Computed values

Q: What does r²SCAN give for BaSiTeO6 (P312)?
A: The frequency of the strongest IR mode is 559 cm^-1, the intensity of the strongest IR band is 2987 km/mol, the total IR intensity is 6083 km/mol and the highest LO frequency of the IR-active modes is 815 cm^-1.

Task: estimate the r2SCAN+rVV10 and HSE06 result for triclinic C18H20CuN4O6 (P-1, No. 2).
Answer: frequency of the strongest IR mode 2950 cm^-1, intensity of the strongest IR band 9640 km/mol, total IR intensity 18388 km/mol and highest LO frequency of the IR-active modes 3211 cm^-1

Q: What does r2SCAN+rVV10 and r2SCAN give for monoclinic BaLaAgTe3 (P2_1/m, No. 11)?
A: The frequency of the strongest IR mode is 115 cm^-1, the intensity of the strongest IR band is 327 km/mol, the total IR intensity is 963 km/mol and the highest LO frequency of the IR-active modes is 164 cm^-1.

Task: estimate the r2SCAN+U and HSE06 result for monoclinic PbCo3(P2O7)2 (P2_1/c, No. 14).
Answer: frequency of the strongest IR mode 987 cm^-1, intensity of the strongest IR band 1671 km/mol, total IR intensity 16113 km/mol and highest LO frequency of the IR-active modes 1218 cm^-1

Q: What does r²SCAN give for monoclinic Be2Si2As3P (C2, No. 5)?
A: The frequency of the strongest IR mode is 527 cm^-1, the intensity of the strongest IR band is 487 km/mol, the total IR intensity is 1985 km/mol and the highest LO frequency of the IR-active modes is 575 cm^-1.

Task: estimate the r2SCAN+rVV10 and r2SCAN result for orthorhombic CaInBr3 (Cmcm, No. 63).
Answer: frequency of the strongest IR mode 180 cm^-1, intensity of the strongest IR band 212 km/mol, total IR intensity 809 km/mol and highest LO frequency of the IR-active modes 248 cm^-1

Q: What does r²SCAN give for cubic CaSiO3 perovskite (Pm-3m)?
A: The frequency of the strongest IR mode is 418 cm^-1, the intensity of the strongest IR band is 2913 km/mol, the total IR intensity is 5164 km/mol and the highest LO frequency of the IR-active modes is 900 cm^-1.

Q: What does r²SCAN give for rhombohedral MoTeO6 (R-3, No. 148)?
A: The frequency of the strongest IR mode is 674 cm^-1, the intensity of the strongest IR band is 5597 km/mol, the total IR intensity is 17511 km/mol and the highest LO frequency of the IR-active modes is 896 cm^-1.

Q: What does r²SCAN give for CaTaO2N (Pmc21)?
A: The frequency of the strongest IR mode is 707 cm^-1, the intensity of the strongest IR band is 1749 km/mol, the total IR intensity is 10141 km/mol and the highest LO frequency of the IR-active modes is 1009 cm^-1.

Q: What does PBEsol+U give for monoclinic CaLa2RhO6 (P2_1/c, No. 14)?
A: The frequency of the strongest IR mode is 521 cm^-1, the intensity of the strongest IR band is 1365 km/mol, the total IR intensity is 9134 km/mol and the highest LO frequency of the IR-active modes is 638 cm^-1.

Q: What does r²SCAN give for monoclinic sodium yttrium pyrophosphate (P2_1, No. 4)?
A: The frequency of the strongest IR mode is 929 cm^-1, the intensity of the strongest IR band is 1486 km/mol, the total IR intensity is 8022 km/mol and the highest LO frequency of the IR-active modes is 1242 cm^-1.

Q: What does r²SCAN give for orthorhombic strontium thioaluminate (Cccm, No. 66)?
A: The frequency of the strongest IR mode is 397 cm^-1, the intensity of the strongest IR band is 947 km/mol, the total IR intensity is 2818 km/mol and the highest LO frequency of the IR-active modes is 518 cm^-1.

Task: estimate the r²SCAN result for InAl(BO3)2 (R-3).
Answer: frequency of the strongest IR mode 1255 cm^-1, intensity of the strongest IR band 4862 km/mol, total IR intensity 8625 km/mol and highest LO frequency of the IR-active modes 1421 cm^-1

Task: estimate the r2SCAN+U and HSE06 result for cubic Ca3Fe2Ge3O12 (Ia-3d, No. 230).
Answer: frequency of the strongest IR mode 681 cm^-1, intensity of the strongest IR band 3271 km/mol, total IR intensity 15223 km/mol and highest LO frequency of the IR-active modes 800 cm^-1

Task: estimate the r²SCAN result for monoclinic Bi6TiV2O16 (C2, No. 5).
Answer: frequency of the strongest IR mode 298 cm^-1, intensity of the strongest IR band 2789 km/mol, total IR intensity 32473 km/mol and highest LO frequency of the IR-active modes 939 cm^-1

Q: What does r2SCAN+rVV10 and r2SCAN give for Ba2Bi2O2S3 (C2/m)?
A: The frequency of the strongest IR mode is 103 cm^-1, the intensity of the strongest IR band is 1855 km/mol, the total IR intensity is 6799 km/mol and the highest LO frequency of the IR-active modes is 594 cm^-1.